Ziman's formula (on r²SCAN's electron-phonon coupling, with PBEsol's spin-orbit correction) run on rhombohedral SrHfZr2N4 [No. 160] finished: phonon-limited TCR at 300 K (r2SCAN, including any SOC correction) = 0.417 % per K
Ziman's formula (on r²SCAN's electron-phonon coupling, with PBEsol's spin-orbit correction) run on orthorhombic Zr3SbN [No. 63] finished: phonon-limited TCR at 300 K (r2SCAN, including any SOC correction) = 0.380 % per K